First-principles data

r²SCAN+rVV10 with HSE06 band edges run on HgCd2S3 (space group Cmc2_1), F dopant on a S site (F_S), 4a position (0, 0.17, 0.62), optimal growth conditions for forming this defect finished: formation energy (EF = Eg/2) = 0.63 eV
r²SCAN+rVV10 with HSE06 band edges run on CuAu3 (100)/YCuS2 (100) stack (remark: this method failed a lab check: a barrier's change between two metals on one substrate) finished: n-type SBH = 0.797 eV, p-type SBH = 1.85 eV
r²SCAN shifted to the HSE06 gap + spin-orbit coupling run on PbCdCl4 (space group C2/m) finished: refractive index in the long-wavelength limit = 1.99, ε_inf = 3.95, RI at 589 nm = 2.05, optical anisotropy Δn in the long-wavelength limit = 0.120, double refraction for 589 nm light = 0.134, reciprocal dispersive power = 21
r²SCAN+rVV10 run on P4/nmm NdOBr(001) on Fd-3m ZnGa2O4(100) finished: minimum interfacial distance = 2.36 Å, potential step due to the interface dipole = -0.10 eV
r²SCAN+rVV10 run on Zn2TeSe (space group Cm) finished: maximum phonon frequency = 236 cm-1, highest longitudinal-optic mode frequency at the Brillouin zone centre = 236 cm-1, DOS-weighted average phonon frequency ωav = 141 cm-1, Debye temperature ΘD based on the mean phonon frequency ⟨ω⟩ = 271 K, largest phonon band gap = 0 cm-1, ZPE = 26.3 meV per atom
r²SCAN run on Mg14ZnGa (space group P-6m2), (10-10) facet finished: surface energy σ = 0.68 J m-2
r²SCAN run on Rb2AgF3 (space group C2/c) finished: m*_DOS (electrons) = 0.76 mₑ, conduction band effective density of states Nc at 300 K = 1.7e+19 cm⁻³, splitting between the lowest and second-lowest conduction bands = 1.92 eV, effective mass (holes) = 7.8 mₑ, density of states effective mass of holes = 14 mₑ, effective density of states in the valence band at 300 K = 1.3e+21 cm⁻³
r²SCAN run on monoclinic cobalt monogermanide finished: (1/ρ)(dρ/dT) at 300 K = 0.37 % per K, specific electrical resistance at 77 K = 2.2 micro-ohm cm, resistivity of a 8 nm nanowire along the most favorable of the three axes at 300 K = 9.4 micro-ohm cm, current-weighted electron mean free path at 300 K = 8.0 nm, transport relaxation time τtr (Drude model, 300 K) = 17 fs, electronic thermal conductivity from the Wiedemann–Franz law at 300 K = 49 W m⁻¹ K⁻¹
r²SCAN run on Lu2Si2O7 (space group C2/m) finished: dimensionless Fröhlich hole–LO-phonon coupling strength = 5.7, dimensionless Fröhlich coupling strength for conduction electrons = 2.1
HSE06 run on gallium orthotantalate (space group Pna2_1), (010) facet, slab thickness = 4.6 Å finished: computed smallest direct gap = 5.059 eV
PBEsol run on Nb4Al3 (space group I4/mmm) finished: mean atomic volume = 17.1 Å³ per atom
r²SCAN run on Sc2FeIrGa4 (space group Amm2) finished: maximum spin moment within an atomic sphere = 2.54 μB
HSE06 run on Ba2Cu2ZrS5 (space group C2/m) finished: computed energy band gap = 0.96 eV
HSE06 run on Ba3SiI2 (space group Fddd), (001) facet, outermost layer half a plane of Ba, subsurface I, from the bulk band edges finished: surface ionisation energy = 2.38 eV
HISS run on Sr2InO3F (space group P4/nmm) finished: stiffness matrix element C13 = 70.77 GPa, stiffness matrix element C33 = 169.0 GPa, stiffness matrix element C44 = 21.53 GPa, ν_VRH = 0.357, vL (polycrystal) = 5.278 km s⁻¹, transverse elastic wave velocity in the polycrystal = 2.490 km s⁻¹
r²SCAN+rVV10 run on C16H14N4O2S (space group P-1) finished: hull distance = 274 meV per atom, energy of cohesion = 5.03 eV/atom, ρ_calc = 1.57 g/cm^3
DD-r²SCANH with spin-orbit coupling run on TlNbB2O6 (space group Pna21) finished: lowest direct band-to-band transition energy minus band gap in DD-r2SCANH = 0.06 eV
PBEsol run on titanite-type CaGe2O5 (space group C2/c) finished: computed energy band gap = 2.69 eV
r²SCAN run on BiSb3O8 (space group C2) finished: CBM effective mass = 0.74 mₑ
PBEsol run on Nb8In (space group Fmmm) finished: mean atomic volume = 17.9 Å³ per atom
r²SCAN+U+rVV10 run on KBiCuCl6 (space group C2) finished: computed minimum vertical gap between the valence and conduction bands = 1.35 eV, bandgap calculated with spin–orbit coupling (SOC) = 1.22 eV
r²SCAN+rVV10 run on amorphous Se64Sb30As6 finished: volumetric mass density = 5.054 g/cm^3, modulus of elasticity = 18.528 GPa, mean nearest-neighbour bond distance = 2.597 Å, formation energy per atom = -0.135 eV/atom
r²SCAN run on La6FeCu2 (space group P2_1/c) finished: average volume of lanthanum atoms by Bader partitioning = 31.0 Å^3, average volume of iron atoms by Bader partitioning = 22.1 Å^3, average volume of copper atoms by Bader partitioning = 30.4 Å^3
r²SCAN+rVV10 run on Fe (110)/Ra (110) stack finished: work per unit area to separate the interface into two free surfaces = 2.00 J m-2, minimum interfacial distance = 3.01 Å, CPD = 2.70 eV